According to r²SCAN, tetragonal InAg2Mg3 (P4/mmm) has a permittivity at 633 nm (ε1) of -31 and a permittivity at 633 nm (ε2) of 17.

At the r²SCAN level, monoclinic Au5Rh2La5 (C2/m) shows a permittivity at 633 nm (ε1) of -0.75 and a permittivity at 633 nm (ε2) of 16.

At the r²SCAN level, monoclinic HfY2CaN4 (P2/m) shows a permittivity at 633 nm (ε1) of 7.7 and a permittivity at 633 nm (ε2) of 5.8.

At the r²SCAN level, orthorhombic Al6Ag2Pd (Immm) shows a permittivity at 633 nm (ε1) of -5.9 and a permittivity at 633 nm (ε2) of 4.3.

At the r²SCAN level, tetragonal PtRh5 (P4/mmm) shows a permittivity at 633 nm (ε1) of -37 and a permittivity at 633 nm (ε2) of 31.

At the r²SCAN level, Na2PdH2 (I4/mmm) shows a permittivity at 633 nm (ε1) of -5.0 and a permittivity at 633 nm (ε2) of 10.

According to r2SCAN+rVV10, Tl3CuTe2Se6 (C2/m) has a permittivity at 633 nm (ε1) of 0.23 and a permittivity at 633 nm (ε2) of 29.

At the r²SCAN level, tetragonal Al3Pt12Ta (P4/mmm) shows a permittivity at 633 nm (ε1) of 13 and a permittivity at 633 nm (ε2) of 38.

At the r²SCAN level, Ca5YZn6 (Cmmm) shows a permittivity at 633 nm (ε1) of -2.6 and a permittivity at 633 nm (ε2) of 9.2.

At the r²SCAN level, tetragonal AlPd4MgSc2 (P4/mmm) shows a permittivity at 633 nm (ε1) of -3.2 and a permittivity at 633 nm (ε2) of 6.4.

According to r²SCAN, La2TiIr4Si3 (P-4m2) has a permittivity at 633 nm (ε1) of 11 and a permittivity at 633 nm (ε2) of 15.

According to r²SCAN, tetragonal Ga2V5Ti (P-4m2) has a permittivity at 633 nm (ε1) of 5.7 and a permittivity at 633 nm (ε2) of 26.

According to r²SCAN, orthorhombic Zn2IrMg8 (Imm2) has a permittivity at 633 nm (ε1) of -18 and a permittivity at 633 nm (ε2) of 21.

At the r²SCAN level, tetragonal Pd4CaSr2Sb3 (P-4m2) shows a permittivity at 633 nm (ε1) of 0.19 and a permittivity at 633 nm (ε2) of 11.

According to r²SCAN, monoclinic Pt3Pd2W (P2/m) has a permittivity at 633 nm (ε1) of -7.8 and a permittivity at 633 nm (ε2) of 33.

At the r²SCAN level, Ni9InGa2 (P4/mmm) shows a permittivity at 633 nm (ε1) of -13 and a permittivity at 633 nm (ε2) of 24.